First-principles data

According to r²SCAN+rVV10, ordered Zr0.75Ti0.25S2 (#166) (at 300 K) has a lattice thermal conductivity (a) of 7.1 W/(m K), a lattice thermal conductivity (b) of 7.1 W/(m K) and a lattice thermal conductivity (c) of 1.7 W/(m K). At the r²SCAN+rVV10 with HSE06 band edges level, Bi vacancy in La4Bi2S9 (Pnma) (site 4c at 0.43 0.25 0.44) (remark: further charges may be stable) shows a zero phonon line (electron capture at charge -2) of 0.94 eV, a relaxation energy (electron capture at charge -2) of 0.43 eV, a mean phonon energy (electron capture at charge -2) of 27 meV, a lower bound on the Huang Rhys factor (electron capture at charge -2) of 15.9, a classical barrier to nonradiative capture (electron capture at charge -2) of 0.15 eV and an emission peak if radiative (electron capture at charge -2) of 0.51 eV.